Computed values

crystal; symmetry; case; method; remark; Seebeck coefficient at 300 K (doping 1e+18 per cm³) [μV/K]; Seebeck coefficient at 300 K (doping 1e+19 per cm³) [μV/K]; Seebeck coefficient at 300 K (doping 1e+20 per cm³) [μV/K]; Seebeck coefficient at 300 K (doping 1e+21 per cm³) [μV/K]
ScOF; #14; CB electrons; HSE06 with spin–orbit coupling; The electrons are so heavy that they may hop rather than move in bands, which the calculation assumes; -767; -568; -370; -177
Y₃Ba₂Si₂O₈F₅; #32; hole transport; HSE06 with spin–orbit coupling; The holes are so heavy that they may hop rather than move in bands, which the calculation assumes; 733; 535; 335; 130